Formula; Symmetry; Functional; Remark; Result
ScTiO3; R-3; r²SCAN+U; not an altermagnet; "current spin polarization P (maximized over direction) 0.00 %; maximum altermagnetic splitting ΔE_max 0.00 eV; avg. altermagnetic splitting ΔE_avg 0.000 eV"
SrMn2Co2GaAl2As; P4mm; r²SCAN; -; "current spin polarization P (maximized over direction) 28 %; maximum altermagnetic splitting ΔE_max 0.68 eV; avg. altermagnetic splitting ΔE_avg 0.138 eV; energy of the lowest non-altermagnetic order relative to the lowest altermagnetic order 0.8 meV per magnetic atom"
monoclinic MnCeCl3F3; Cc; r²SCAN+U; not an altermagnet; "current spin polarization P (maximized over direction) 0.00 %; maximum altermagnetic splitting ΔE_max 0.00 eV; avg. altermagnetic splitting ΔE_avg 0.000 eV"